Calculated properties

Crystal & Space group & Case & Method & Average binding energy of inserted H [eV] \\
\hline
LuZnIn & P-62m & element: H & DFT (r2SCAN) & 0.25 \\